triclinic SrZr(PO$_4$)$_2$ in P$\bar{1}$, no. 2, T/K = 300
functional: DFT-r2SCAN
lattice thermal conductivity (a): 2.2 W/(m K)
lattice thermal conductivity (b): 1.7 W/(m K)
lattice thermal conductivity (c): 1.6 W/(m K)

orthorhombic TlHgAsS$_3$ in Cmce, no. 64
functional: r2SCAN with spin–orbit coupling
undoped Seebeck coefficient (a, 900 K): -94 μV/K
undoped Seebeck coefficient (c, 900 K): -816 μV/K

Hf2ZrC3 in Pnma
functional: DFT-r2SCAN
permittivity at 633 nm (ε1): 3.3
permittivity at 633 nm (ε2): 15

tetragonal CoRhIr$_2$ in I$\bar{4}$m2, no. 119
functional: DFT-r2SCAN
log moment slope with log volume: 1.00
hydrostatic bulk modulus: 296 GPa

rhombohedral MgTi$_2$(PO$_4$)$_3$ in R$\bar{3}$c, no. 167
functional: DFT-HSE06
calculated least direct gap: 0.46 eV

cubic Fr$_2$MnCl$_6$ in Fm$\bar{3}$m, no. 225
functional: r2SCAN+U+rVV10
mean field temperature: 3.3 K
Curie Weiss temperature: -10 K
magnon bandwidth: 1.1 meV
fastest magnon speed: 0.89 km/s

tetragonal Ga$_4$CO$_4$ in I$\bar{4}$, no. 82
functional: DFT-HSE06
lowest optical phonon at the zone centre (negative if imaginary): 160.6 cm⁻¹

tetragonal RuGeSi (001) surface in P4/nmm, no. 129, film 21.5 angstroms in thickness
functional: DFT-PBEsol
density of states within about 0.2 eV of the Fermi level: 0.340 states/eV per atom